Computed values

orthorhombic Rh2InSn3 in Fmm2 / PBEsol+DMFT / electronic specific heat coefficient C_el/T 6.882 mJ/(mol K²)
monoclinic NbCuTe2(001) slab in P21/m, 6.9 Å film / PBEsol+DMFT / electronic specific heat coefficient C_el/T 3.116 mJ/(mol K²)
orthorhombic Ca2Ni2Zn(100) slab in Immm, 4.1 Å film / PBEsol+DMFT / electronic specific heat coefficient C_el/T 5.235 mJ/(mol K²)
tetragonal SrRh4P3 in P4/mmm / PBEsol+DMFT / electronic specific heat coefficient C_el/T 6.328 mJ/(mol K²)